HSE06 + spin-orbit coupling run on tetragonal CuHg2AlSe4 [#82] finished: undoped electrical conductivity over relaxation time along the a axis at 600 K = 0.0015 ×10¹⁸ per Ω m s, undoped electrical conductivity over relaxation time along the a axis at 900 K = 0.041 ×10¹⁸ per Ω m s, intrinsic σ/τ along c at 600 K = 0.0014 ×10¹⁸ per Ω m s, intrinsic σ/τ along c at 900 K = 0.037 ×10¹⁸ per Ω m s
HSE06 + spin-orbit coupling run on hexagonal InAl3Te4 [#186] finished: undoped electrical conductivity over relaxation time along the a axis at 600 K = 3e-05 ×10¹⁸ per Ω m s, undoped electrical conductivity over relaxation time along the a axis at 900 K = 0.0035 ×10¹⁸ per Ω m s
r²SCAN + spin-orbit coupling run on triclinic Sb8Se9S3 [#2] (remark: The undoped crystal's own electrons and holes change the coefficient by 10 μV/K or more up to 10¹⁸ per cm³ at 900 K, and the second set's often at heavier doping and lower temperature too. Those values hang on the gap, and on giving electrons and holes the same relaxation time. r2SCAN usually makes a gap too narrow. In the DFT code and without spin-orbit coupling, HSE06 gives these bands a gap of 1.48 eV) finished: σ/τ (undoped, 600 K) = 0.00023 ×10¹⁸ per Ω m s, σ/τ (undoped, 900 K) = 0.014 ×10¹⁸ per Ω m s
r²SCAN + spin-orbit coupling run on TiP-type hafnium phosphide (remark: The undoped crystal's own electrons and holes change the coefficient by 10 μV/K or more up to 10²¹ per cm³ at 300 K, up to 10²¹ at 600 K and up to 10²¹ at 900 K, and the second set's often at heavier doping and lower temperature too. Those values, of which some even have their sign reversed, hang on the overlap, and on giving electrons and holes the same relaxation time. r2SCAN can close a real gap) finished: σ/τ (undoped, 300 K) = 190 ×10¹⁸ per Ω m s, σ/τ (undoped, 600 K) = 190 ×10¹⁸ per Ω m s, σ/τ (undoped, 900 K) = 200 ×10¹⁸ per Ω m s
r²SCAN + spin-orbit coupling run on cesium silver bismuth chloride double perovskite finished: σ/τ (undoped, 900 K) = 0.00030 ×10¹⁸ per Ω m s
HSE06 + spin-orbit coupling run on orthorhombic LaInS3 [#62] finished: undoped electrical conductivity over relaxation time along the a axis at 900 K = 0.00015 ×10¹⁸ per Ω m s, ratio of b-axis electrical conductivity to relaxation time at 900 K without doping = 0.00032 ×10¹⁸ per Ω m s, intrinsic σ/τ along c at 900 K = 7.2e-05 ×10¹⁸ per Ω m s
HSE06 + spin-orbit coupling run on tetragonal Ag3Hg2In3Te8 [#81] finished: undoped electrical conductivity over relaxation time along the a axis at 300 K = 8.4e-05 ×10¹⁸ per Ω m s, undoped electrical conductivity over relaxation time along the a axis at 600 K = 0.025 ×10¹⁸ per Ω m s, undoped electrical conductivity over relaxation time along the a axis at 900 K = 0.21 ×10¹⁸ per Ω m s, intrinsic σ/τ along c at 300 K = 8.7e-05 ×10¹⁸ per Ω m s, intrinsic σ/τ along c at 600 K = 0.025 ×10¹⁸ per Ω m s, intrinsic σ/τ along c at 900 K = 0.21 ×10¹⁸ per Ω m s
HSE06 + spin-orbit coupling run on orthorhombic Bi2Se2S [#71] finished: σ/τ (undoped, 300 K) = 0.20 ×10¹⁸ per Ω m s, σ/τ (undoped, 600 K) = 1.7 ×10¹⁸ per Ω m s, σ/τ (undoped, 900 K) = 5.1 ×10¹⁸ per Ω m s
r²SCAN + spin-orbit coupling run on tetragonal La2BiN [#129] (remark: The undoped crystal's own electrons and holes change the coefficient by 10 μV/K or more up to 10²⁰ per cm³ at 300 K, up to 10²⁰ at 600 K and up to 10²¹ at 900 K, and the second set's often at heavier doping and lower temperature too. Those values, of which some even have their sign reversed, hang on the overlap, and on giving electrons and holes the same relaxation time. r2SCAN can close a real gap) finished: undoped electrical conductivity over relaxation time along the a axis at 300 K = 16 ×10¹⁸ per Ω m s, undoped electrical conductivity over relaxation time along the a axis at 600 K = 19 ×10¹⁸ per Ω m s, undoped electrical conductivity over relaxation time along the a axis at 900 K = 24 ×10¹⁸ per Ω m s, intrinsic σ/τ along c at 300 K = 9.6 ×10¹⁸ per Ω m s, intrinsic σ/τ along c at 600 K = 12 ×10¹⁸ per Ω m s, intrinsic σ/τ along c at 900 K = 15 ×10¹⁸ per Ω m s
r²SCAN + spin-orbit coupling run on tetragonal Cu2CdSiS4 [#121] finished: undoped electrical conductivity over relaxation time along the a axis at 900 K = 0.0019 ×10¹⁸ per Ω m s, intrinsic σ/τ along c at 900 K = 0.0015 ×10¹⁸ per Ω m s
r²SCAN + spin-orbit coupling run on Ba3SbBO3 [P63/mmc] finished: undoped electrical conductivity over relaxation time along the a axis at 900 K = 7.2e-05 ×10¹⁸ per Ω m s
HSE06 + spin-orbit coupling run on monoclinic AgGa5Te8 [#5] finished: intrinsic electrical conductivity in the most conductive direction divided by the relaxation time at 300 K = 2e-05 ×10¹⁸ per Ω m s, intrinsic electrical conductivity in the most conductive direction divided by the relaxation time at 600 K = 0.014 ×10¹⁸ per Ω m s, intrinsic electrical conductivity in the most conductive direction divided by the relaxation time at 900 K = 0.17 ×10¹⁸ per Ω m s, undoped electrical conductivity normalised by relaxation time τ (second principal axis, 300 K) = 1.4e-05 ×10¹⁸ per Ω m s, undoped electrical conductivity normalised by relaxation time τ (second principal axis, 600 K) = 0.010 ×10¹⁸ per Ω m s, undoped electrical conductivity normalised by relaxation time τ (second principal axis, 900 K) = 0.13 ×10¹⁸ per Ω m s
r²SCAN + spin-orbit coupling run on marcasite-type ruthenium diantimonide (remark: The undoped crystal's own electrons and holes change the coefficient by 10 μV/K or more up to 10¹⁸ per cm³ at 300 K, up to 10²⁰ at 600 K and up to 10²⁰ at 900 K, and the second set's often at heavier doping and lower temperature too. Those values hang on the gap, and on giving electrons and holes the same relaxation time. HSE06 gives these bands a gap of 0.52 eV) finished: undoped electrical conductivity over relaxation time along the a axis at 300 K = 0.098 ×10¹⁸ per Ω m s, undoped electrical conductivity over relaxation time along the a axis at 600 K = 1.5 ×10¹⁸ per Ω m s, undoped electrical conductivity over relaxation time along the a axis at 900 K = 5.2 ×10¹⁸ per Ω m s, ratio of b-axis electrical conductivity to relaxation time at 300 K without doping = 0.073 ×10¹⁸ per Ω m s, ratio of b-axis electrical conductivity to relaxation time at 600 K without doping = 1.3 ×10¹⁸ per Ω m s, ratio of b-axis electrical conductivity to relaxation time at 900 K without doping = 4.5 ×10¹⁸ per Ω m s
r²SCAN + spin-orbit coupling run on monoclinic PbS3 [#11] (remark: The undoped crystal's own electrons and holes change the coefficient by 10 μV/K or more up to 10¹⁸ per cm³ at 600 K and up to 10¹⁹ at 900 K, and the second set's often at heavier doping and lower temperature too. Those values hang on the gap, and on giving electrons and holes the same relaxation time. r2SCAN usually makes a gap too narrow. HSE06 gives these bands a gap of 0.60 eV) finished: σ/τ (undoped, 300 K) = 0.0012 ×10¹⁸ per Ω m s, σ/τ (undoped, 600 K) = 0.11 ×10¹⁸ per Ω m s, σ/τ (undoped, 900 K) = 0.66 ×10¹⁸ per Ω m s
r²SCAN + spin-orbit coupling run on triclinic BiCuMo2O8 [#1] (remark: The undoped crystal's own electrons and holes change the coefficient by 10 μV/K or more up to 10¹⁸ per cm³ at 600 K and up to 10²⁰ at 900 K, and the second set's often at heavier doping and lower temperature too. Those values, of which some even have their sign reversed, hang on the gap, and on giving electrons and holes the same relaxation time. r2SCAN usually makes a gap too narrow. HSE06 gives these bands a gap of 1.65 eV; The holes are so heavy that they may hop rather than move in bands, which the calculation assumes) finished: σ/τ (undoped, 600 K) = 0.0030 ×10¹⁸ per Ω m s, σ/τ (undoped, 900 K) = 0.076 ×10¹⁸ per Ω m s
r²SCAN + spin-orbit coupling run on hexagonal CdS (cadmium sulphide) [#186] finished: undoped electrical conductivity over relaxation time along the a axis at 900 K = 0.00035 ×10¹⁸ per Ω m s
r²SCAN + spin-orbit coupling run on Ag2Al2TeSe3 [C2] finished: intrinsic electrical conductivity in the most conductive direction divided by the relaxation time at 900 K = 0.00024 ×10¹⁸ per Ω m s, undoped electrical conductivity normalised by relaxation time τ (second principal axis, 900 K) = 0.00022 ×10¹⁸ per Ω m s, undoped electrical conductivity over relaxation time along the third principal axis at 900 K = 0.00022 ×10¹⁸ per Ω m s
r²SCAN + spin-orbit coupling run on tetragonal HgCdS2 [#115] (remark: The undoped crystal's own electrons and holes change the coefficient by 10 μV/K or more up to 10¹⁸ per cm³ at 600 K and up to 10¹⁹ at 900 K, and the second set's often at heavier doping and lower temperature too. Those values, of which some even have their sign reversed, hang on the gap, and on giving electrons and holes the same relaxation time. r2SCAN usually makes a gap too narrow. HSE06 gives these bands a gap of 1.22 eV) finished: undoped electrical conductivity over relaxation time along the a axis at 600 K = 0.012 ×10¹⁸ per Ω m s, undoped electrical conductivity over relaxation time along the a axis at 900 K = 0.16 ×10¹⁸ per Ω m s, intrinsic σ/τ along c at 600 K = 0.012 ×10¹⁸ per Ω m s, intrinsic σ/τ along c at 900 K = 0.16 ×10¹⁸ per Ω m s
HSE06 + spin-orbit coupling run on tetragonal Cd2OSe [#122] finished: undoped electrical conductivity over relaxation time along the a axis at 600 K = 0.0023 ×10¹⁸ per Ω m s, undoped electrical conductivity over relaxation time along the a axis at 900 K = 0.062 ×10¹⁸ per Ω m s, intrinsic σ/τ along c at 600 K = 0.0030 ×10¹⁸ per Ω m s, intrinsic σ/τ along c at 900 K = 0.076 ×10¹⁸ per Ω m s
r²SCAN + spin-orbit coupling run on tetragonal bismuth oxide iodide [#129] finished: σ/τ (undoped, 900 K) = 0.0017 ×10¹⁸ per Ω m s
HSE06 + spin-orbit coupling run on hexagonal Al5C3N [#186] finished: σ/τ (undoped, 900 K) = 0.00073 ×10¹⁸ per Ω m s
r²SCAN + spin-orbit coupling run on tetragonal Cu2AuSbS4 [#121] (remark: The undoped crystal's own electrons and holes change the coefficient by 10 μV/K or more up to 10²⁰ per cm³ at 300 K, up to 10²⁰ at 600 K and up to 10²¹ at 900 K, and the second set's often at heavier doping and lower temperature too. Those values hang on the overlap, and on giving electrons and holes the same relaxation time. r2SCAN can close a real gap. HSE06 gives these bands a gap of 0.34 eV) finished: σ/τ (undoped, 300 K) = 4.0 ×10¹⁸ per Ω m s, σ/τ (undoped, 600 K) = 8.2 ×10¹⁸ per Ω m s, σ/τ (undoped, 900 K) = 14 ×10¹⁸ per Ω m s
r²SCAN + spin-orbit coupling run on monoclinic Sc2GeTe4 [#12] (remark: The undoped crystal's own electrons and holes change the coefficient by 10 μV/K or more up to 10¹⁹ per cm³ at 600 K and up to 10²⁰ at 900 K, and the second set's often at heavier doping and lower temperature too. Those values, of which some even have their sign reversed, hang on the gap, and on giving electrons and holes the same relaxation time. r2SCAN usually makes a gap too narrow. HSE06 gives these bands a gap of 0.66 eV) finished: intrinsic electrical conductivity in the most conductive direction divided by the relaxation time at 300 K = 0.0033 ×10¹⁸ per Ω m s, intrinsic electrical conductivity in the most conductive direction divided by the relaxation time at 600 K = 0.27 ×10¹⁸ per Ω m s, intrinsic electrical conductivity in the most conductive direction divided by the relaxation time at 900 K = 1.5 ×10¹⁸ per Ω m s, undoped electrical conductivity normalised by relaxation time τ (second principal axis, 300 K) = 0.0022 ×10¹⁸ per Ω m s, undoped electrical conductivity normalised by relaxation time τ (second principal axis, 600 K) = 0.22 ×10¹⁸ per Ω m s, undoped electrical conductivity normalised by relaxation time τ (second principal axis, 900 K) = 1.4 ×10¹⁸ per Ω m s
r²SCAN + spin-orbit coupling run on ilmenite-type silver bismuthate (remark: The undoped crystal's own electrons and holes change the coefficient by 10 μV/K or more up to 10²¹ per cm³ at 300 K, up to 10²¹ at 600 K and up to 10²¹ at 900 K, and the second set's often at heavier doping and lower temperature too. Those values, of which some even have their sign reversed, hang on the overlap, and on giving electrons and holes the same relaxation time. r2SCAN can close a real gap. HSE06 gives these bands no gap) finished: σ/τ (undoped, 300 K) = 12 ×10¹⁸ per Ω m s, σ/τ (undoped, 600 K) = 20 ×10¹⁸ per Ω m s, σ/τ (undoped, 900 K) = 28 ×10¹⁸ per Ω m s